Simulation summary

Within r²SCAN+rVV10, BaSbP (space group P2<sub>1</sub>/m) is found to have a calculated density of 5.26 g/cc.
NiCuLaP<sub>2</sub> (space group I-4m2) was studied in HSE06 hybrid DFT (remark: doubtful: it relaxed to a cell whose proportions differ from the given one's by over 8%), where its calculated band gap equals 0.00 eV.
Within r2SCAN meta-GGA, Ca2NiAgN (space group P4/mmm) is found to have a D(E<sub>F</sub>) of 0.38 per eV per atom.
Antisite Sn on the Zn sublattice in Sn<sub>2</sub>ZnO<sub>5</sub> (space group Cmcm) (in the growth regime where the defect forms most readily) was studied in r²SCAN with HSE06 band edges (remark: further charges may be stable), where its E<sub>f</sub>(q = +2, E<sub>F</sub> = E<sub>VBM</sub>) equals -4.63 eV and its E<sub>f</sub>(q = +1, E<sub>F</sub> = E<sub>VBM</sub>) equals -1.98 eV.
Within HSE06 hybrid DFT, ScZrLa<sub>2</sub>Ge<sub>2</sub> (space group Immm) (at a pressure of 8 GPa) is found to have a lowest ω<sub>opt</sub>(Γ) (< 0 if imaginary) of 73.98 cm^-1.
Within r²SCAN+U, TiPuBa<sub>2</sub>O<sub>6</sub> (space group Fm-3m) is found to have a mean Bader charge on barium atoms of 1.58 e, a mean Bader charge on plutonium atoms of 2.38 e, a mean Bader charge on titanium atoms of 2.39 e and a mean Bader charge on oxygen atoms of -1.32 e.
Within r²SCAN+rVV10, HfGa<sub>2</sub>ZnS<sub>6</sub> (space group P1) is found to have a mean atomic volume of 21.2 Å3/atom.
YGa2Sn (space group P4/mmm) was studied in r2SCAN meta-GGA, where its mean Bader charge on yttrium atoms equals 1.52 e, its mean Bader charge on gallium atoms equals -0.49 e and its mean Bader charge on tin atoms equals -0.54 e.
PtHf<sub>3</sub>S<sub>4</sub>Te<sub>4</sub> (space group P2/m) (+3% equibiaxial strain in (100)) was studied in r²SCAN+D3(BJ), where its a equals 6.473 Å, its length of lattice vector b equals 3.860 Å, its lattice constant c equals 13.15 Å, its calculated density equals 6.926 g/cc, its nearest-neighbor distance averaged over all atoms equals 2.635 Å and its minimum first-shell coordination distance d<sub>min</sub> of Te equals 2.862 Å.
Sn<sub>2</sub>IrLa<sub>8</sub> (space group C2/m) was studied in r2SCAN meta-GGA, where its La 5d orbital occupancy per atom equals 2.2, its barycentre of the filled part of the La 5d band referenced to the Fermi energy equals -1.47 eV, its La 4f orbital occupancy per atom equals 0.1, its barycentre of the filled part of the La 4f band referenced to the Fermi energy equals -1.29 eV, its Ir 5d orbital occupancy per atom equals 7.9 and its barycentre of the filled part of the Ir 5d band referenced to the Fermi energy equals -2.88 eV.
Within r²SCAN and r²SCAN+rVV10, TiPb<sub>15</sub>O<sub>17</sub> (space group Pmm2) is found to have an ion-clamped dielectric constant of 6.09, an ionic permittivity of 12.1, an index of refraction (n) of 2.47, a birefringence of 0.132, a normal-incidence reflectance below the band gap of 0.179 and an electronic contribution to the polarizability of 92.5 Å³ per formula unit.
NbCoBa<sub>2</sub>O<sub>6</sub> (space group I4/mmm) was studied in r²SCAN+U, where its maximum phonon wavenumber equals 769 cm^-1, its average phonon wavenumber equals 298 cm^-1, its Debye temperature θ<sub>D</sub> from the average phonon frequency equals 571 K, its largest gap in the phonon spectrum equals 104 cm^-1, its E<sub>ZPE</sub> equals 55.3 meV atom⁻¹ and its specific heat at constant volume at 298 K equals 0.393 J/(g K).
Within r2SCAN meta-GGA, NiAs-type VP (space group P63/mmc) is found to have a site magnetic moment (max.) of 1.15 Bohr magnetons, a saturation magnetization of 0.00 T, a Fermi-level spin polarization magnitude of 0.00 % and an energy gain of the FM state over the most stable alternative spin configuration of -66.7 meV per magnetic atom.
YNiHf2N4 (space group Cmcm) was studied in r2SCAN meta-GGA, where its ħω_p equals 1.91 eV, its √⟨v_F²⟩ equals 2.77 ×10⁵ m/s, its ρ·λ equals 39.7 ×10⁻¹⁶ Ω m², its minimum plasma energy ħω_p equals 0.99 eV, its max. plasma freq. equals 2.76 eV and its ρλ along the most favorable axis equals 20.7 ×10⁻¹⁶ Ω m².
VTiHfSe<sub>6</sub> (space group P3m1) was studied in rev-vdW-DF2, where its mean atomic volume equals 22.0 Å3/atom.
Within HSE06 with spin–orbit coupling, electrons in InMgCuTe<sub>3</sub> (space group Cm) is found to have a 900 K Seebeck coefficient when doped to 1e+18 carriers per cubic centimeter of -511 μV K⁻¹, a 900 K Seebeck coefficient when doped to 1e+19 carriers per cubic centimeter of -324 μV K⁻¹ and a 900 K Seebeck coefficient when doped to 1e+20 carriers per cubic centimeter of -176 μV K⁻¹.
Within r²SCAN+U, Am<sub>2</sub>MnCuO<sub>6</sub> (space group P2<sub>1</sub>/c) is found to have a local magnetic moment on Cu of -0.59 Bohr magnetons, a local magnetic moment on Mn of 2.90 Bohr magnetons and a local magnetic moment on Am of 5.29 Bohr magnetons.
Within HSE06 hybrid DFT, TiNbGe (space group I4/mmm) (at the lattice parameters of HfTiGe) is found to have a lowest ω<sub>opt</sub>(Γ) (< 0 if imaginary) of 81.83 cm^-1.
Within HSE06 hybrid DFT, N on the O site in amorphous O-Zr (33.3 at.% Zr, balance O) (arithmetic mean over sites, Fermi level at E<sub>V</sub>, with respect to molecular N<sub>2</sub> and molecular O<sub>2</sub>) (remark: this method failed its lab check; a learned potential made the glass) is found to have an E<sub>f</sub> (q = +1) of 2.77 eV, an E<sub>f</sub> (q = 0) of 5.43 eV and an E<sub>f</sub> (q = -1) of 7.40 eV.
Li2Ge2O5 (space group Ccc2) was studied in r²SCAN shifted to the HSE06 gap, where its a-axis refractive index at 589 nm equals 1.64, its refractive index n along [010] at λ = 589 nm equals 1.65 and its n<sub>c</sub>(589 nm) equals 1.65.
the a-Al<sub>0.5</sub>B<sub>0.5</sub>O<sub>0.91</sub>N<sub>0.39</sub>–GaN interface was studied in r2SCAN meta-GGA (remark: a learned potential made the glass), where its density of the insulating layer equals 2.32 g/cc and its electronic contribution to the insulator's dielectric constant equals 2.66.
Cd<sub>5</sub>TeS<sub>4</sub> (space group I-4m2) was studied in r²SCAN+rVV10 and r²SCAN, where its frequency of the strongest IR mode equals 236 cm^-1, its I<sub>IR</sub> of the strongest band equals 1544 km/mol, its ΣI_IR equals 2649 km/mol and its highest LO frequency of the IR-active modes equals 287 cm^-1.
Sr10(PO4)6S (space group P-3) was studied in r2SCAN meta-GGA, where its heat capacity per unit mass at 300 K equals 0.504 J/(g K).
AgMgInSe3 (space group Cm) (at 300 K) was studied in r²SCAN+rVV10, where its third-order force as a percentage of the second-order force for classical thermal displacements equals 23, its percent of heat-carrying phonon scattering due to four-phonon processes equals 38 and its percentage of κ<sub>lat</sub> carried by phonon coherences equals 8.
Electrons in BiDyBa<sub>2</sub>O<sub>6</sub> (space group Fm-3m) was studied in HSE06 hybrid DFT, where its highest power factor normalised by the relaxation time at 300 K with a Seebeck coefficient of magnitude no less than 100 microvolts per K equals 9.3 ×10¹⁰ W/(m K² s).
Cr<sub>3</sub>HfN<sub>2</sub> (space group P4mm) was studied in r2SCAN meta-GGA (remark: doubtful), where its magnetization M equals 0.44 μB/atom.
lisiguangite (PtCuBiS<sub>3</sub>) was studied in r2SCAN meta-GGA, where its mean Bader basin volume V<sub>Bader</sub> of Bi equals 23.1 Å^3, its mean Bader basin volume V<sub>Bader</sub> of Cu equals 13.3 Å^3, its mean Bader basin volume V<sub>Bader</sub> of Pt equals 20.1 Å^3 and its mean Bader basin volume V<sub>Bader</sub> of S equals 21.6 Å^3.
Within r²SCAN with spin–orbit coupling, Ir<sub>2</sub>SrP<sub>2</sub> (space group P3<sub>2</sub>21) (remark: The undoped crystal's own electrons and holes change the coefficient by 10 μV/K or more up to 10¹⁸ per cm³ at 300 K, up to 10²⁰ at 600 K and up to 10²⁰ at 900 K, and the second set's often at heavier doping and lower temperature too. Those values, of which some even have their sign reversed, hang on the gap, and on giving electrons and holes the same relaxation time. r2SCAN usually makes a gap too narrow. HSE06 gives these bands a gap of 0.51 eV) is found to have a σ/τ (undoped, 300 K) of 0.026 ×10¹⁸ per Ω m s, a σ/τ (undoped, 600 K) of 1.0 ×10¹⁸ per Ω m s and a σ/τ (undoped, 900 K) of 3.9 ×10¹⁸ per Ω m s.
AuFeLa<sub>2</sub>C (space group P4/mmm) was studied in r2SCAN meta-GGA, where its D(E<sub>F</sub>) equals 0.56 per eV per atom.
Within r²SCAN+rVV10 shifted to the HSE06 gap, BeRbI<sub>3</sub> (space group C2/m) is found to have a principal index of refraction at λ = 589 nm with vibration direction 36° from c of 1.93, a RI at 589 nm (vibration direction 39° from a) of 1.97 and a refractive index n along [010] at λ = 589 nm of 1.97.
Within r2SCAN meta-GGA, Pt2Zn (space group C2/m) is found to have a width of the photon-energy range with hyperbolic dispersion of 0.00 eV and an average imaginary part of the interband relative permittivity (800–2500 nm) of 50.
Within HSE06 hybrid DFT, PbSnSr<sub>2</sub>Si (space group Pm) is found to have a lowest ω<sub>opt</sub>(Γ) (< 0 if imaginary) of 50.93 cm^-1.